- TiO₂ (No. 154), +2.4% (0001) biaxial strain: GFN1-xTB (tight binding) (remark: doubtful) reciprocal of the direction-averaged inverse hole effective mass 2.430 m_0 [measured: unstrained TiO2 (anatase, I41/amd): hole mass 0.8 m_e]
- Zr₂Se₃S, 2D sheet: MS2 reciprocal of the direction-averaged inverse hole effective mass 0.213 m_0
- MgZnO₂ (No. 187), -2% (0001) biaxial strain: GGA-PBEsol reciprocal of the direction-averaged inverse hole effective mass 1.003 m_0, Voigt–Reuss–Hill shear modulus 49.07 GPa, Hill Young's modulus EH 133.2 GPa, elastic modulus C11 231.7 GPa, elastic modulus C12 180.5 GPa
- Mo₄SSe₇ (No. 6), -1.5% (001) biaxial strain: GFN1-xTB (tight binding) (remark: doubtful: it relaxed to a cell whose proportions differ from the given one's by over 8%) reciprocal of the direction-averaged inverse hole effective mass 1.331 m_0, strain energy per atom 4.445 meV atom⁻¹, mean in-plane normal stress in the tension-positive convention -2.451 GPa